SCAN+rVV10 predicts that MgSiO3 post-perovskite (space group Cmcm) (+2% uniaxial strain along [010]) has a calculated bandgap energy of 5.84 eV. In the lab, unstrained MgSiO3 (enstatite, Pbca) shows a band gap of 8.8 eV (300 K, normal-incidence specular reflectance).
HSE06 predicts that a random substitutional alloy of Ba2V0.5Fe0.5O4 (space group P2_1/c) has a calculated bandgap energy of 3.38 eV.
DD-r2SCANH with spin-orbit coupling predicts that InYSe2 (space group R-3m) has a calculated bandgap energy of 1.40 eV.
GW (G0W0 from r2SCAN) predicts that cotunnite-type lead difluoride has a calculated bandgap energy of 6.40 eV. Experimentally, PbF2 (cubic, Fm-3m) has a band gap of 5.0 eV.
r2SCAN gives RuAgSbO6 (space group C2/c) a calculated bandgap energy of 0.00 eV.
r2SCAN predicts that GaIn2Mg (space group P6_3/mmc) has a calculated bandgap energy of 0.00 eV.
revPBE0 gives BaAl2S4 (space group Ama2) a calculated bandgap energy of 5.27 eV. When BaAl2S4 (cubic, Pa-3) is measured, the band gap is 4.1 eV.
HISS predicts that the (100) surface of Cd5SSe4 (space group I-4m2) (6.4 Å film) has a calculated bandgap energy of 2.71 eV.